Task: estimate the r2SCAN result for PdGeS (Pca2_1, #29) (at 300 K).
Answer: lattice thermal conductivity (a) 18 W/(m K), lattice thermal conductivity (b) 15 W/(m K) and lattice thermal conductivity (c) 20 W/(m K)

Task: estimate the r²SCAN+rVV10 result for CuIn3Sb2Te2 (P-4m2, #115) (at 300 K).
Answer: lattice thermal conductivity (a) 7.5 W/(m K), lattice thermal conductivity (b) 7.5 W/(m K) and lattice thermal conductivity (c) 5.8 W/(m K)

Task: estimate the r2SCAN result for Ag2CuInS4 (I-4, #82) (at 300 K) (remark: metallic, and in good metals electrons carry most of the heat; the lattice part leaves out scattering by electrons, so may be too high).
Answer: lattice thermal conductivity 2.8 W/(m K), isotopically pure lattice thermal conductivity 2.8 W/(m K), lattice thermal conductivity in 100 nm grains 1.7 W/(m K), lattice thermal diffusivity 1.6 mm²/s, isochoric heat capacity 1.75 MJ/(m³ K) and heat capacity weighted anharmonic linewidth percent of frequency 2.2

Task: estimate the r2SCAN result for alpha-Al2O3 (R-3c, #167) (at 600 K).
Answer: lattice thermal conductivity (a) 15 W/(m K), lattice thermal conductivity (b) 15 W/(m K) and lattice thermal conductivity (c) 16 W/(m K)

Task: estimate the r2SCAN result for BaNd2PdO5 (P4/mbm, #127) (at 300 K).
Answer: lattice thermal conductivity 3.0 W/(m K), isotopically pure lattice thermal conductivity 3.1 W/(m K), lattice thermal conductivity in 100 nm grains 2.5 W/(m K), lattice thermal diffusivity 1.3 mm²/s, isochoric heat capacity 2.33 MJ/(m³ K) and heat capacity weighted anharmonic linewidth percent of frequency 2.8

Task: estimate the r2SCAN result for Ag2P2O7 (C2/c) (at 300 K).
Answer: lattice thermal conductivity 2.7 W/(m K), isotopically pure lattice thermal conductivity 2.7 W/(m K), lattice thermal conductivity in 100 nm grains 2.1 W/(m K), lattice thermal diffusivity 1.3 mm²/s, isochoric heat capacity 2.10 MJ/(m³ K) and heat capacity weighted anharmonic linewidth percent of frequency 2.7

Task: estimate the r2SCAN result for CuSi2P3 (Cc) (at 600 K).
Answer: lattice thermal conductivity 11 W/(m K), isotopically pure lattice thermal conductivity 11 W/(m K), lattice thermal conductivity in 100 nm grains 4.4 W/(m K), lattice thermal diffusivity 4.9 mm²/s, isochoric heat capacity 2.20 MJ/(m³ K) and heat capacity weighted anharmonic linewidth percent of frequency 1.5

Task: estimate the r²SCAN+rVV10 result for SrIn2P2 (P6_3/mmc, #194) (at 600 K).
Answer: lattice thermal conductivity (a) 4.0 W/(m K), lattice thermal conductivity (b) 4.0 W/(m K) and lattice thermal conductivity (c) 2.8 W/(m K)

Q: What does r2SCAN give for SrTiN2 (P4/nmm) (at 300 K)?
A: The lattice thermal conductivity (a) is 11 W/(m K), the lattice thermal conductivity (b) is 11 W/(m K) and the lattice thermal conductivity (c) is 9.6 W/(m K).

Q: What does r2SCAN give for Cs2SnGe3O9 (P6_3/m, #176) (at 300 K)?
A: The lattice thermal conductivity is 1.8 W/(m K), the isotopically pure lattice thermal conductivity is 1.9 W/(m K), the lattice thermal conductivity in 100 nm grains is 1.5 W/(m K), the lattice thermal diffusivity is 0.94 mm²/s, the isochoric heat capacity is 1.95 MJ/(m³ K) and the heat capacity weighted anharmonic linewidth percent of frequency is 3.3.

Task: estimate the r²SCAN+rVV10 result for vacancy-ordered double perovskite Cs2PtBr6 (at 300 K).
Answer: lattice thermal conductivity 0.62 W/(m K), isotopically pure lattice thermal conductivity 0.62 W/(m K), lattice thermal conductivity in 100 nm grains 0.53 W/(m K), lattice thermal diffusivity 0.51 mm²/s, isochoric heat capacity 1.22 MJ/(m³ K) and heat capacity weighted anharmonic linewidth percent of frequency 4.1

Q: What does r2SCAN give for Gd3Y13O24 (C2) (at 600 K)?
A: The lattice thermal conductivity is 5.0 W/(m K), the isotopically pure lattice thermal conductivity is 5.0 W/(m K), the lattice thermal conductivity in 100 nm grains is 3.3 W/(m K), the lattice thermal diffusivity is 1.9 mm²/s, the isochoric heat capacity is 2.60 MJ/(m³ K) and the heat capacity weighted anharmonic linewidth percent of frequency is 3.1.

Task: estimate the r²SCAN+rVV10 result for Ba2S3 (I4_1md, #109) (at 300 K).
Answer: lattice thermal conductivity (a) 0.98 W/(m K), lattice thermal conductivity (b) 0.98 W/(m K) and lattice thermal conductivity (c) 0.59 W/(m K)

Q: What does r2SCAN give for rock-salt SrO (at 600 K)?
A: The lattice thermal conductivity is 5.8 W/(m K), the isotopically pure lattice thermal conductivity is 5.8 W/(m K), the lattice thermal conductivity in 100 nm grains is 3.6 W/(m K), the lattice thermal diffusivity is 2.5 mm²/s, the isochoric heat capacity is 2.35 MJ/(m³ K) and the heat capacity weighted anharmonic linewidth percent of frequency is 6.8.

Q: What does r²SCAN+U give for LaCrSbO6 (Cc) (at 600 K)?
A: The lattice thermal conductivity is 2.5 W/(m K), the isotopically pure lattice thermal conductivity is 2.5 W/(m K), the lattice thermal conductivity in 100 nm grains is 2.1 W/(m K), the lattice thermal diffusivity is 0.87 mm²/s, the isochoric heat capacity is 2.86 MJ/(m³ K) and the heat capacity weighted anharmonic linewidth percent of frequency is 4.0.

Task: estimate the r2SCAN result for ZnP2S6 (C2/c, #15) (at 600 K).
Answer: lattice thermal conductivity (a) 1.4 W/(m K), lattice thermal conductivity (b) 1.2 W/(m K) and lattice thermal conductivity (c) 1.5 W/(m K)

Task: estimate the r2SCAN result for BeCN2 (I-42d, #122) (at 600 K).
Answer: lattice thermal conductivity 9.7 W/(m K), isotopically pure lattice thermal conductivity 9.7 W/(m K), lattice thermal conductivity in 100 nm grains 7.8 W/(m K), lattice thermal diffusivity 2.8 mm²/s, isochoric heat capacity 3.45 MJ/(m³ K) and heat capacity weighted anharmonic linewidth percent of frequency 2.2

Task: estimate the r²SCAN+rVV10 result for Sr3SeS2 (P-3m1, #164) (at 300 K).
Answer: lattice thermal conductivity 7.9 W/(m K), isotopically pure lattice thermal conductivity 8.0 W/(m K), lattice thermal conductivity in 100 nm grains 5.1 W/(m K), lattice thermal diffusivity 5.6 mm²/s, isochoric heat capacity 1.40 MJ/(m³ K) and heat capacity weighted anharmonic linewidth percent of frequency 0.93

Task: estimate the r²SCAN+rVV10 result for BiIn2S4 (P4/nnc) (at 600 K).
Answer: lattice thermal conductivity 1.1 W/(m K), isotopically pure lattice thermal conductivity 1.1 W/(m K), lattice thermal conductivity in 100 nm grains 0.94 W/(m K), lattice thermal diffusivity 0.75 mm²/s, isochoric heat capacity 1.50 MJ/(m³ K) and heat capacity weighted anharmonic linewidth percent of frequency 7.3